Compound, Space group, Theory, Photon energy hν at the 1 per micron onset of direct absorption [eV], Theoretical blueshift of the absorption onset from the bandgap [eV], Photon energy hν at the 10 per micron onset of direct absorption [eV], Direct contribution to the absorption coefficient at 589 nm [per μm], "Ideal solar cell efficiency η (thickness L = 0.5 μm, direct absorption) [%]"
EuSHI, "P63mc, #186", r2SCAN+rVV10 shifted to the HSE06 gap, 2.97, 0.09, 3.28, 0.00, 4.8
Mn2Ti2O5Br2, I4/mmm, r2SCAN+U+rVV10 shifted to the HSE06 gap, 3.24, 0.28, 4.00, 0.00, 2.5
SnVF5, Immm, r2SCAN+U shifted to the HSE06 gap, 4.73, 1.32, 5.80, 0.00, 0.2
FeNiSi2O6, "C2/c, #15", r2SCAN+U shifted to the HSE06 gap, 4.09, 0.23, 6.08, 0.00, 0.0
CdMnC2O6, "R-3, #148", r2SCAN+U shifted to the HSE06 gap, 4.97, 0.47, 5.98, 0.00, 0.0
Ba3Y2O5Br2, I4/mmm, r2SCAN shifted to the HSE06 gap, 5.90, 0.70, 6.32, 0.00, 0.0
FeAl2S4, I-42m, r2SCAN shifted to the HSE06 gap, 3.50, 0.18, 3.90, 0.00, 0.9
FeCrP2O8, "R3, #146", r2SCAN+U shifted to the HSE06 gap, 3.64, 0.07, 4.53, 0.00, 0.6
MnLi2GeCl6, "R3, #146", r2SCAN+U shifted to the HSE06 gap, 4.59, 0.15, 4.64, 0.00, 0.0
SnCl4·3H2O, "P21/c, #14", r2SCAN+rVV10 shifted to the HSE06 gap, 4.90, 0.04, 5.19, 0.00, 0.0
PbCu(CO3)2, P-1, r2SCAN shifted to the HSE06 gap, 3.58, 0.09, 4.08, 0.00, 1.0
V2CrRb3O8, "P-3m1, #164", r2SCAN+U shifted to the HSE06 gap, 4.30, 0.25, 4.69, 0.00, 0.0
C15H11BrF3NO2S, "P21, #4", r2SCAN+rVV10 shifted to the HSE06 gap, 4.68, 0.02, 4.73, 0.00, 0.0
NpHIBr, "R3m, #160", r2SCAN+rVV10 shifted to the HSE06 gap, 3.28, 0.00, 3.32, 0.00, 2.2
C22H24O6S2, P-1, r2SCAN+rVV10 shifted to the HSE06 gap, 4.49, 0.06, 4.98, 0.00, 0.0
UTl3Cl7, "P1, #1", r2SCAN+U shifted to the HSE06 gap, 3.66, 0.72, 4.84, 0.00, 1.7